Within PET-OMAD-S (machine-learned potential), hexagonal Mg3Y3Au2Cu (space group P-62m, no. 189) is found to have a cell volume (Z = 1) of 194.1 Å³.
monoclinic Ag2TeS3 (space group Cc, no. 9) was studied in PET-MAD-S 1.6 (machine-learned potential), where its volume of the conventional unit cell equals 573.0 Å³ and its number of atoms in the cell equals 24.
Within GGA-PBEsol, tetragonal LaOCl (space group P4/nmm) is found to have a cell volume of 113.3 Å³ and a number of atoms in the cell of 6.
orthorhombic Ti6InSb (space group Amm2, no. 38) was studied in r²SCAN, where its conventional cell volume (16 atoms) equals 287.5 Å³.
Within PET-OMat-S (machine-learned potential), rhombohedral Hg2Cd5S6Te (space group R3m, no. 160) is found to have a cell volume V (hexagonal axes, Z = 3) of 1163 Å³.
orthorhombic In2GaP3 (space group Imm2, no. 44) was studied in PET-OMAD-S+D3(BJ) (machine-learned potential), where its unit cell volume (Z = 2) equals 274.4 Å³.
Within r²SCAN, GdBiV6O18 (space group P1) is found to have a unit cell volume of 393.9 Å³ and a number of atoms in the cell of 26.
RbSeO2F (space group Pc) was studied in r²SCAN, where its unit-cell volume (10 atoms) equals 183.8 Å³.